DFT results

At the DFT-r2SCAN level, BaTe4O9 in #15 shows a splitting between the lowest and next conduction bands at the conduction band minimum of 0.08 eV, a minimum splitting between the top two valence bands near the VBM of 0.00 eV, a hole effective mass in the lightest direction of 1.24 m0, a hole effective mass in the heaviest direction of 11.18 m0, a splitting between the spin-up and spin-down valence band maxima of 0.00 eV and an energy separation to the next band at the valence band maximum of 0.11 eV.